Computed values

Y₂Ru₂In [No. 71] by r²SCAN -> energy above hull 25 meV/atom, cohesive energy 5.08 eV/atom, states at Fermi level 0.68 per eV per atom, unenhanced Sommerfeld coefficient 7.95 mJ/(mol K²), density 7.67 g/cm³
Ba₈SrAu₆ [No. 148] by r2SCAN+rVV10 -> energy above hull 53 meV/atom, cohesive energy 3.42 eV/atom, states at Fermi level 0.56 per eV per atom, unenhanced Sommerfeld coefficient 19.8 mJ/(mol K²), density 6.17 g/cm³, formation energy with spin-orbit coupling -0.571 eV/atom